{"compound": "MgAgAu4", "space_group": "C2/m", "method": "r²SCAN", "hull distance [meV atom⁻¹]": 35, "cohesive energy [eV per atom]": 3.31, "density of states at the Fermi level [per eV per atom]": 0.26, "unrenormalized Sommerfeld coefficient γ0 [mJ/(mol K²)]": 3.72, "D_calc [g/cm^3]": 14.64, "E_form (SOC) [eV per atom]": -0.265}
{"compound": "ScTa4Ru5", "space_group": "P4/mmm", "method": "r²SCAN", "hull distance [meV atom⁻¹]": 58, "cohesive energy [eV per atom]": 7.20, "density of states at the Fermi level [per eV per atom]": 0.74, "unrenormalized Sommerfeld coefficient γ0 [mJ/(mol K²)]": 17.4, "D_calc [g/cm^3]": 13.34, "E_form (SOC) [eV per atom]": -0.479}
{"compound": "V4Fe5Ga", "space_group": "P4/mmm", "method": "r²SCAN", "hull distance [meV atom⁻¹]": 105, "cohesive energy [eV per atom]": 4.55, "density of states at the Fermi level [per eV per atom]": 0.79, "unrenormalized Sommerfeld coefficient γ0 [mJ/(mol K²)]": 18.7, "D_calc [g/cm^3]": 7.37}
{"compound": "La3In5", "space_group": "Cmcm", "method": "r²SCAN", "hull distance [meV atom⁻¹]": 0.0, "cohesive energy [eV per atom]": 3.66, "density of states at the Fermi level [per eV per atom]": 0.63, "unrenormalized Sommerfeld coefficient γ0 [mJ/(mol K²)]": 11.84, "D_calc [g/cm^3]": 6.95}
{"compound": "Sc4RhZn2Ga", "space_group": "R-3m", "method": "r²SCAN", "hull distance [meV atom⁻¹]": 5, "cohesive energy [eV per atom]": 4.06, "density of states at the Fermi level [per eV per atom]": 0.55, "unrenormalized Sommerfeld coefficient γ0 [mJ/(mol K²)]": 10.32, "D_calc [g/cm^3]": 5.58}
{"compound": "Mn3GeN", "space_group": "Pm-3m", "method": "r²SCAN", "hull distance [meV atom⁻¹]": 29, "cohesive energy [eV per atom]": 4.04, "density of states at the Fermi level [per eV per atom]": 0.43, "unrenormalized Sommerfeld coefficient γ0 [mJ/(mol K²)]": 5.00, "D_calc [g/cm^3]": 6.51}
{"compound": "Cs2Se3S2", "space_group": "C2/m", "method": "r²SCAN+rVV10", "hull distance [meV atom⁻¹]": 79, "cohesive energy [eV per atom]": 2.94, "density of states at the Fermi level [per eV per atom]": 0.06, "unrenormalized Sommerfeld coefficient γ0 [mJ/(mol K²)]": 0.91, "D_calc [g/cm^3]": 3.88}
{"compound": "Hf2ZnSb3", "space_group": "P-4m2", "method": "r²SCAN", "hull distance [meV atom⁻¹]": 0.0, "cohesive energy [eV per atom]": 4.09, "density of states at the Fermi level [per eV per atom]": 0.45, "unrenormalized Sommerfeld coefficient γ0 [mJ/(mol K²)]": 6.36, "D_calc [g/cm^3]": 9.86, "E_form (SOC) [eV per atom]": -0.454}
{"compound": "CeVOTe2", "space_group": "C2/m", "method": "r²SCAN", "hull distance [meV atom⁻¹]": 44, "cohesive energy [eV per atom]": 5.06, "density of states at the Fermi level [per eV per atom]": 0.64, "unrenormalized Sommerfeld coefficient γ0 [mJ/(mol K²)]": 7.60, "D_calc [g/cm^3]": 6.79, "E_form (SOC) [eV per atom]": -1.848}
{"compound": "MoMn3Pt12", "space_group": "P4/mmm", "method": "r²SCAN", "hull distance [meV atom⁻¹]": 8, "cohesive energy [eV per atom]": 5.68, "density of states at the Fermi level [per eV per atom]": 0.74, "unrenormalized Sommerfeld coefficient γ0 [mJ/(mol K²)]": 28.0, "D_calc [g/cm^3]": 17.94, "E_form (SOC) [eV per atom]": -0.439}
{"compound": "iron arsenide (FeAs)", "space_group": "P63/mmc", "expt.": "FeAs (orthorhombic, Pnma): density 7.85 g/cm³", "method": "r²SCAN", "hull distance [meV atom⁻¹]": 48, "cohesive energy [eV per atom]": 3.83, "density of states at the Fermi level [per eV per atom]": 0.53, "unrenormalized Sommerfeld coefficient γ0 [mJ/(mol K²)]": 2.48, "D_calc [g/cm^3]": 7.20}
{"compound": "Ag3SnSe4", "space_group": "I-42m", "method": "r²SCAN+rVV10", "hull distance [meV atom⁻¹]": 48, "cohesive energy [eV per atom]": 3.17, "density of states at the Fermi level [per eV per atom]": 0.66, "unrenormalized Sommerfeld coefficient γ0 [mJ/(mol K²)]": 12.40, "D_calc [g/cm^3]": 5.89, "E_form (SOC) [eV per atom]": -0.191}
{"compound": "Ca3Ga3Al2", "space_group": "Cmcm", "method": "r²SCAN", "hull distance [meV atom⁻¹]": 0.0, "cohesive energy [eV per atom]": 3.25, "density of states at the Fermi level [per eV per atom]": 0.27, "unrenormalized Sommerfeld coefficient γ0 [mJ/(mol K²)]": 5.12, "D_calc [g/cm^3]": 3.51}
{"compound": "Mg16InAl12", "space_group": "I-43m", "method": "r²SCAN", "hull distance [meV atom⁻¹]": 29, "cohesive energy [eV per atom]": 2.51, "density of states at the Fermi level [per eV per atom]": 0.31, "unrenormalized Sommerfeld coefficient γ0 [mJ/(mol K²)]": 20.9, "D_calc [g/cm^3]": 2.38}
{"compound": "Ba4Ir3O10", "space_group": "P21/c", "expt.": "Sommerfeld coefficient 17 mJ/(mol K²) (insulator, linear term from 0.2 to 2.5 K)", "method": "r²SCAN", "hull distance [meV atom⁻¹]": 0.0, "cohesive energy [eV per atom]": 5.38, "density of states at the Fermi level [per eV per atom]": 0.24, "unrenormalized Sommerfeld coefficient γ0 [mJ/(mol K²)]": 9.5, "D_calc [g/cm^3]": 8.38, "E_form (SOC) [eV per atom]": -1.987}
{"compound": "Ba2PdAu", "space_group": "P4/mmm", "method": "r²SCAN", "hull distance [meV atom⁻¹]": 42, "cohesive energy [eV per atom]": 3.55, "density of states at the Fermi level [per eV per atom]": 0.48, "unrenormalized Sommerfeld coefficient γ0 [mJ/(mol K²)]": 4.48, "D_calc [g/cm^3]": 7.93, "E_form (SOC) [eV per atom]": -0.640}
{"compound": "Y6NiRu5", "space_group": "Cmmm", "method": "r²SCAN", "hull distance [meV atom⁻¹]": 24, "cohesive energy [eV per atom]": 5.39, "density of states at the Fermi level [per eV per atom]": 0.55, "unrenormalized Sommerfeld coefficient γ0 [mJ/(mol K²)]": 15.4, "D_calc [g/cm^3]": 7.80}
{"compound": "TaWMn4", "space_group": "F-43m", "method": "r²SCAN", "hull distance [meV atom⁻¹]": 103, "cohesive energy [eV per atom]": 4.75, "density of states at the Fermi level [per eV per atom]": 0.94, "unrenormalized Sommerfeld coefficient γ0 [mJ/(mol K²)]": 13.26, "D_calc [g/cm^3]": 12.21, "E_form (SOC) [eV per atom]": 0.052}
{"compound": "Tl2NiBr6", "space_group": "Fm-3m", "method": "r²SCAN+U+rVV10", "hull distance [meV atom⁻¹]": 143, "density of states at the Fermi level [per eV per atom]": 0.52, "unrenormalized Sommerfeld coefficient γ0 [mJ/(mol K²)]": 11.07, "D_calc [g/cm^3]": 6.29, "E_form (SOC) [eV per atom]": -0.518}
{"compound": "Y3ScMg2", "space_group": "P4/mmm", "method": "r²SCAN", "hull distance [meV atom⁻¹]": 29, "cohesive energy [eV per atom]": 3.35, "density of states at the Fermi level [per eV per atom]": 0.98, "unrenormalized Sommerfeld coefficient γ0 [mJ/(mol K²)]": 13.80, "D_calc [g/cm^3]": 3.52}
{"compound": "Cs3TlMn2Br9", "space_group": "P-3m1", "method": "r²SCAN+U+rVV10", "hull distance [meV atom⁻¹]": 36, "density of states at the Fermi level [per eV per atom]": 0.15, "unrenormalized Sommerfeld coefficient γ0 [mJ/(mol K²)]": 5.4, "D_calc [g/cm^3]": 4.78, "E_form (SOC) [eV per atom]": -1.482}
{"compound": "CuCr2WO8", "space_group": "Cmmm", "method": "r²SCAN+U", "hull distance [meV atom⁻¹]": 73, "density of states at the Fermi level [per eV per atom]": 0.16, "unrenormalized Sommerfeld coefficient γ0 [mJ/(mol K²)]": 4.6, "D_calc [g/cm^3]": 6.49, "density of states at the Fermi level with spin-orbit coupling [per eV per atom]": 0.16}
{"compound": "LaRhPtIn2", "space_group": "P4/nmm", "method": "r²SCAN", "hull distance [meV atom⁻¹]": 77, "cohesive energy [eV per atom]": 4.76, "density of states at the Fermi level [per eV per atom]": 0.55, "unrenormalized Sommerfeld coefficient γ0 [mJ/(mol K²)]": 6.50, "D_calc [g/cm^3]": 9.86, "E_form (SOC) [eV per atom]": -0.781}
{"compound": "AgPd2AuO4", "space_group": "P2/m", "method": "r²SCAN", "hull distance [meV atom⁻¹]": 12, "cohesive energy [eV per atom]": 3.64, "density of states at the Fermi level [per eV per atom]": 0.07, "unrenormalized Sommerfeld coefficient γ0 [mJ/(mol K²)]": 1.28, "D_calc [g/cm^3]": 9.15, "E_form (SOC) [eV per atom]": -0.406}
{"compound": "ScRhSn4", "space_group": "I4/mcm", "method": "r²SCAN", "hull distance [meV atom⁻¹]": 92, "cohesive energy [eV per atom]": 4.11, "density of states at the Fermi level [per eV per atom]": 0.36, "unrenormalized Sommerfeld coefficient γ0 [mJ/(mol K²)]": 5.10, "D_calc [g/cm^3]": 7.59, "E_form (SOC) [eV per atom]": -0.359}
{"compound": "ZrRhCuIn", "space_group": "F-43m", "method": "r²SCAN", "hull distance [meV atom⁻¹]": 48, "cohesive energy [eV per atom]": 4.87, "density of states at the Fermi level [per eV per atom]": 0.65, "unrenormalized Sommerfeld coefficient γ0 [mJ/(mol K²)]": 6.16, "D_calc [g/cm^3]": 9.22}
{"compound": "PbBi2NpO8", "space_group": "Cmmm", "method": "r²SCAN", "hull distance [meV atom⁻¹]": 149, "cohesive energy [eV per atom]": 4.55, "density of states at the Fermi level [per eV per atom]": 0.26, "unrenormalized Sommerfeld coefficient γ0 [mJ/(mol K²)]": 7.4, "D_calc [g/cm^3]": 8.53, "E_form (SOC) [eV per atom]": -1.605}
{"compound": "ScNb2B4", "space_group": "Immm", "method": "r²SCAN", "hull distance [meV atom⁻¹]": 11, "cohesive energy [eV per atom]": 6.82, "density of states at the Fermi level [per eV per atom]": 0.23, "unrenormalized Sommerfeld coefficient γ0 [mJ/(mol K²)]": 3.78, "D_calc [g/cm^3]": 6.05}
{"compound": "Zr4Al2CN", "space_group": "P-3m1", "method": "r²SCAN", "hull distance [meV atom⁻¹]": 77, "cohesive energy [eV per atom]": 6.26, "density of states at the Fermi level [per eV per atom]": 0.43, "unrenormalized Sommerfeld coefficient γ0 [mJ/(mol K²)]": 8.08, "D_calc [g/cm^3]": 5.47}
{"compound": "HgCdOSe", "space_group": "Pca21", "method": "r²SCAN", "hull distance [meV atom⁻¹]": 127, "cohesive energy [eV per atom]": 2.36, "density of states at the Fermi level [per eV per atom]": 0.009, "unrenormalized Sommerfeld coefficient γ0 [mJ/(mol K²)]": 0.08, "D_calc [g/cm^3]": 7.89, "E_form (SOC) [eV per atom]": -0.635}
{"compound": "Ti5MnRh6", "space_group": "P2/m", "method": "r²SCAN", "hull distance [meV atom⁻¹]": 16, "cohesive energy [eV per atom]": 5.72, "density of states at the Fermi level [per eV per atom]": 0.75, "unrenormalized Sommerfeld coefficient γ0 [mJ/(mol K²)]": 21.1, "D_calc [g/cm^3]": 8.63}
{"compound": "Fe5GaAl2", "space_group": "I4/mmm", "method": "r²SCAN", "hull distance [meV atom⁻¹]": 92, "cohesive energy [eV per atom]": 4.28, "density of states at the Fermi level [per eV per atom]": 0.70, "unrenormalized Sommerfeld coefficient γ0 [mJ/(mol K²)]": 13.12, "D_calc [g/cm^3]": 6.67}